Calculated properties

Crystal & Space group & Theory & Remark & Effective mass of electrons [m0] \\
\hline
GeLi$_{2}$S$_{2}$Se$_{2}$Th & P2/m & LDA & - & 0.57 \\
Ce$_{2}$CuLiO$_{2}$Te$_{2}$ & P$\bar{4}$m2 & r²SCAN & - & 5.20 \\
GaNbO$_{4}$ (gallium orthoniobate) & I$\bar{4}$ & r²SCAN & doubtful & 0.81 \\
Co3Ti(PO4)4 & Pm & r2SCAN+U & - & 20.00 \\